Simulation summary

crystal  space group  functional  result
Sc₂HfZn₆  P6/mmm  r2SCAN  minimum Zn–Zn interatomic distance 2.48 angstrom; nearest-neighbour Hf–Zn distance 2.94 angstrom; nearest-neighbour Sc–Zn distance 2.94 angstrom
Sr₂Pd₂In  Immm  r2SCAN  nearest-neighbour Pd–In distance 2.75 angstrom; nearest-neighbour Sr–Pd distance 3.26 angstrom
Sc₄Rh₂PtGa  R3̄m  r2SCAN  nearest-neighbour Sc–Pt distance 2.80 angstrom; nearest-neighbour Sc–Rh distance 2.81 angstrom; nearest-neighbour Sc–Ga distance 2.84 angstrom
Ba₃Al₂Ge₄  C2/m  r2SCAN  minimum Ge–Ge interatomic distance 2.39 angstrom; nearest-neighbour Al–Ge distance 2.61 angstrom; nearest-neighbour Ba–Ge distance 3.27 angstrom
C₉H₄FeN₂O₄  P2₁/c  r2SCAN+rVV10  nearest-neighbour N–H distance 1.03 angstrom; nearest-neighbour C–H distance 1.08 angstrom; nearest-neighbour C–O distance 1.23 angstrom; nearest-neighbour C–N distance 1.33 angstrom; minimum C–C interatomic distance 1.39 angstrom; nearest-neighbour Fe–O distance 2.03 angstrom
SnP  P-3m1  r2SCAN+rVV10  minimum P–P interatomic distance 2.18 angstrom; nearest-neighbour Sn–P distance 2.66 angstrom
Ba₁₂SrCa₆  R3̄  r2SCAN  nearest-neighbour Sr–Ca distance 3.96 angstrom; nearest-neighbour Ba–Ca distance 4.18 angstrom
BaNiCo₂F₈  P1̄  r2SCAN+U  nearest-neighbour Co–F distance 1.94 angstrom; nearest-neighbour Ni–F distance 2.00 angstrom; nearest-neighbour Ba–F distance 2.57 angstrom
Na₂AgPSe₄  I4̄  r2SCAN+rVV10  nearest-neighbour P–Se distance 2.22 angstrom; nearest-neighbour Ag–Se distance 2.66 angstrom; nearest-neighbour Na–Se distance 2.89 angstrom
Fr₂USe₄  I4/mmm  r2SCAN+rVV10  nearest-neighbour U–Se distance 2.60 angstrom; nearest-neighbour Fr–Se distance 3.73 angstrom
Mn₃IrGe  P2₁3  r2SCAN  nearest-neighbour Ir–Ge distance 2.49 angstrom; nearest-neighbour Mn–Ge distance 2.66 angstrom
LaMnAgGe₂  I4̄m2  r2SCAN  minimum Ge–Ge interatomic distance 2.52 angstrom; nearest-neighbour Ag–Ge distance 2.62 angstrom; nearest-neighbour Mn–Ge distance 2.62 angstrom; nearest-neighbour La–Ge distance 3.31 angstrom
Ti₃Ta₃B₄  Amm2  r2SCAN  minimum B–B interatomic distance 1.82 angstrom; nearest-neighbour Ta–B distance 2.42 angstrom; nearest-neighbour Ti–B distance 2.42 angstrom
LiAgPdBr₆  P3̄1c  r2SCAN+rVV10  nearest-neighbour Pd–Br distance 2.50 angstrom; nearest-neighbour Li–Br distance 2.66 angstrom; nearest-neighbour Ag–Br distance 2.79 angstrom
Ce₂SeBr₂  R3̄m  r2SCAN+rVV10  nearest-neighbour Ce–Se distance 2.95 angstrom; nearest-neighbour Ce–Br distance 3.05 angstrom
Mg3ZnGa2  Cmmm  r2SCAN  nearest-neighbour Mg–Ga distance 2.91 angstrom; nearest-neighbour Mg–Zn distance 2.92 angstrom
Cs2InBi2  C2/m  r2SCAN+rVV10  nearest-neighbour In–Bi distance 3.00 angstrom; nearest-neighbour Cs–Bi distance 3.66 angstrom
SrSnSe₂  P2₁/c  r2SCAN+rVV10  nearest-neighbour Sn–Se distance 2.73 angstrom; nearest-neighbour Sr–Se distance 3.11 angstrom
GeSF2  Pnna  r2SCAN+rVV10  nearest-neighbour Ge–F distance 1.72 angstrom; nearest-neighbour Ge–S distance 2.20 angstrom
KRaYB6O12  R3  r2SCAN  nearest-neighbour B–O distance 1.32 angstrom; nearest-neighbour Y–O distance 2.26 angstrom; nearest-neighbour Ra–O distance 2.88 angstrom; nearest-neighbour K–O distance 2.97 angstrom
Sc2CoNiGa  Imm2  r2SCAN  nearest-neighbour Co–Ni distance 2.35 angstrom; nearest-neighbour Co–Ga distance 2.44 angstrom; nearest-neighbour Sc–Ni distance 2.63 angstrom
LiCd₂GaSe₄  I4̄  r2SCAN+rVV10  nearest-neighbour Ga–Se distance 2.41 angstrom; nearest-neighbour Li–Se distance 2.49 angstrom; nearest-neighbour Cd–Se distance 2.64 angstrom
Zr3Fe8Co  R3m  r2SCAN  minimum Fe–Fe interatomic distance 2.44 angstrom; nearest-neighbour Zr–Fe distance 2.79 angstrom; nearest-neighbour Fe–Co distance 2.82 angstrom
Ba₁₂RhPd₆  R3̄  r2SCAN  nearest-neighbour Ba–Rh distance 3.01 angstrom; nearest-neighbour Ba–Pd distance 3.10 angstrom
KNiScCl6  P312  r2SCAN+U+rVV10  nearest-neighbour Ni–Cl distance 2.42 angstrom; nearest-neighbour Sc–Cl distance 2.49 angstrom; nearest-neighbour K–Cl distance 3.07 angstrom
Al2CO  R-3m  r2SCAN  nearest-neighbour Al–O distance 1.89 angstrom; nearest-neighbour Al–C distance 1.93 angstrom
Am₂Pd₃AuSi₄  P4̄m2  r2SCAN  minimum Si–Si interatomic distance 2.35 angstrom; nearest-neighbour Pd–Si distance 2.47 angstrom; nearest-neighbour Au–Si distance 2.52 angstrom; nearest-neighbour Am–Si distance 3.19 angstrom
PdPt₂Bi₄  C2/m  r2SCAN+rVV10  nearest-neighbour Pt–Bi distance 2.75 angstrom; nearest-neighbour Pd–Bi distance 2.82 angstrom
Pd₅InAl₂  I4/mmm  r2SCAN  nearest-neighbour Pd–Al distance 2.55 angstrom; nearest-neighbour Pd–In distance 2.89 angstrom
Ta2FeSi2  C2/m  r2SCAN  nearest-neighbour Fe–Si distance 2.18 angstrom; nearest-neighbour Ta–Si distance 2.58 angstrom
Ba2SrB2S6  C2/m  r2SCAN+rVV10  nearest-neighbour B–S distance 1.81 angstrom; nearest-neighbour Sr–S distance 2.88 angstrom; nearest-neighbour Ba–S distance 3.27 angstrom
MgCd₂F₆  P4₂/mnm  r2SCAN  nearest-neighbour Mg–F distance 2.00 angstrom; nearest-neighbour Cd–F distance 2.20 angstrom